Q: What does r2SCAN give for As2BaGaLi (C2/m)?
A: The mean Bader basin volume (Li) is 3.5 Å³, the mean Bader basin volume (Ba) is 28.5 Å³, the mean Bader basin volume (Ga) is 17.8 Å³ and the mean Bader basin volume (As) is 35.6 Å³.